## MnCo4Ni [P2/m], on the lattice of MnCo4Pd
PBEsol+DMFT results
maximum long-time d-shell magnetic moment in the paramagnetic phase: 3.590 μ_B
instantaneous d-shell moment (maximum over sites): 3.738 μ_B

## triclinic Ru7Si8 [P1]
DFT (r2SCAN) results
theoretical density: 7.69 g/cm³
ΔE vs. competing phases: 66 meV atom⁻¹
cohesive energy (E_coh): 6.00 eV per atom
density of states at the Fermi level: 0.58 per eV per atom

## LaFBrI [R3m]
HSE06+BSE results
remark: doubtful
binding energy Eb of the lowest-energy direct exciton: 0.947 eV
lowest dipole-allowed exciton energy: 3.146 eV
n at 589 nm including e–h interaction: 2.127

## monoclinic Ca2AgSbO6 [P21/m]
DFT (r2SCAN) results
wavenumber ν̃ of the most intense IR line: 612 cm^-1
infrared intensity IIR of the strongest IR-active phonon: 1016 km/mol
total integrated IR intensity: 7240 km/mol
maximum polar-mode LO frequency ωLO: 707 cm^-1

## orthorhombic Nb4Al [Fmmm]
DFT (r2SCAN) results
maximum ρλ over the transport axes: 18.9 ×10⁻¹⁶ Ω m²

## rhombohedral CoPtCu5 [R3m]
EAM (force field) results
K0: 137 GPa

## Ta2AlB [P63/mmc]
DFT (r2SCAN) results
real permittivity ε′ at 633 nm: 4.1
optical dielectric constant (imaginary part, 633 nm): 16

## amorphous W55Ir40Au5
DFT (r2SCAN) results
remark: a learned potential made the glass
phonon heat capacity Cv(100 K) in the harmonic approximation: 0.0977 J/(g K)
phonon heat capacity Cv(150 K) in the harmonic approximation: 0.115 J/(g K)
phonon heat capacity Cv(200 K) in the harmonic approximation: 0.122 J/(g K)
phonon heat capacity Cv(250 K) in the harmonic approximation: 0.126 J/(g K)
phonon heat capacity Cv(300 K) in the harmonic approximation: 0.128 J/(g K)
phonon heat capacity Cv(400 K) in the harmonic approximation: 0.130 J/(g K)

## cubic cesium manganese trichloride [Pm-3m]
r2SCAN+U+rVV10 results
mean combined spin moment of each Mn atom and the polarization it induces: 5 μ_B

## triclinic In2TeS5 [P1]
r2SCAN+rVV10 shifted to the HSE06 gap results
computed absorption onset relative to the band gap: 0.21 eV
optical absorption edge at 10 μm⁻¹ (direct transitions only): 2.94 eV
α_dir(589 nm): 0.00 per μm
theoretical maximum power conversion efficiency of a 0.5 μm thick solar cell from direct absorption: 6.9 %

## HfZr2NbN [P4/mmm]
DFT (r2SCAN) results
density of states at the Fermi energy: 0.56 per eV per atom

## rhombohedral MnWO3 [R-3]
r2SCAN+U results
ratio of bulk modulus to shear modulus: 3.27
longitudinal elastic wave velocity (vl): 5.32 km/s
transverse sound velocity: 2.48 km/s
average speed of sound: 2.79 km/s
Debye temperature θD: 366 K
minimum lattice contribution to the thermal conductivity: 1.1 W/m-K

## triclinic CoTe2I [P-1]
r2SCAN+rVV10 results
bare intraband plasma frequency ħω_p: 2.83 eV
minimum unscreened ħω_p over polarizations: 1.31 eV
energy of the lowest plasmon mode: 18.72 eV
total solar absorptance of an opaque surface: 52 %
visible light transmittance of a 10 nm film: 29 %
bandwidth of hyperbolic dispersion: 0.00 eV

## Ru2Ge3 [Pbcn], (100) surface, ending in half a plane of Ge over Ge and 2 Ru, from the bulk band edges
DFT (r2SCAN) results
surface EA: 4.1 eV

## CuHf4N3 [R-3m]
DFT (r2SCAN) results
mean net atomic charge of Cu from Bader analysis: -1.27 e
mean net atomic charge of Hf from Bader analysis: 1.82 e
mean net atomic charge of N from Bader analysis: -2.00 e

## rhombohedral LaNiRhGa [R3m]
DFT (r2SCAN) results
maximum ρλ over the transport axes: 23.7 ×10⁻¹⁶ Ω m²